ordered Cu₂Zn₀.₅Cd₀.₅SnS₄ (C2, #5) by HSE06 hybrid DFT -> mean distance from Zn to its 4 nearest neighbours 2.372 Å, mean distance from Cd to its 4 nearest neighbours 2.519 Å